Rh3Fe13 (P4/mmm), (2 0 1) surface / DFT (r2SCAN) / surface energy per unit area 2.5 J/m^2
Ni7CuSi16 (Fm-3m), (311) surface, no spin / DFT (r2SCAN) / surface energy per unit area 1.3 J/m^2
Ca3GeSe4 (R-3m), (0001) surface / r2SCAN+rVV10 (remark: may be polar) / surface energy per unit area 1.8 J/m^2
Tl9SbTe6 (I4), (1 0 3) surface / r2SCAN+rVV10 / surface energy per unit area 0.3 J/m^2